| compound | space group | method | critical temperature within the anisotropic Migdal–Eliashberg formalism [K] |
|---|---|---|---|
| C14 Laves phase Na₂Ba | - | anisotropic Eliashberg theory in PBEsol | 0.0 |
| RbHg₂ | No. 74 | anisotropic Eliashberg theory in PBEsol | 1.7 |
| C14 MgIr₂ | - | anisotropic Eliashberg theory in PBEsol | 1.9 |
| Nb₃ReOs₂ | No. 164 | anisotropic Eliashberg theory in PBEsol | 15.8 |
| Ra₂Pt | No. 186 | anisotropic Eliashberg theory in PBEsol | 0.0 |
| LiYCu₂P₂ | No. 164 | anisotropic Eliashberg theory in PBEsol | 0.0 |
| Sr₂CuGa | No. 160 | anisotropic Eliashberg theory in PBEsol | 0.2 |
| NaPd₃Sb₂ | No. 183 | anisotropic Eliashberg theory in PBEsol | 1.4 |
| BaCuGe | No. 187 | anisotropic Eliashberg theory in PBEsol | 1.9 |
| SrSn5 | P6/mmm | anisotropic Eliashberg theory in PBEsol | 4.4 |
| Hf₂NS | No. 194 | anisotropic Eliashberg theory in PBEsol | 4.5 |
| LiCaAl₂Si₂ | No. 194 | anisotropic Eliashberg theory in PBEsol | 0.2 |